| compound | space group | functional | film strain on (001) diamond for the best lattice match with symmetry preserved [%] | minimum coincidence cell area on a diamond(001) substrate for lattice mismatch up to 2% [Å²] | misfit strain ε on the diamond(001) substrate (optimal simple match with symmetry preserved) [%] | epitaxial strain on diamond(001) (best simple lattice match) [%] |
|---|---|---|---|---|---|---|
| Ta2FeB2 | P4/mbm | r2SCAN | 14.4 | 120 | 14.4 | 14.4 |